Simulation summary

GdZn3P3 (space group P63/mmc) was studied in r2SCAN, where its cell volume V equals 272.7 Å³ and its number of atoms in the cell equals 14.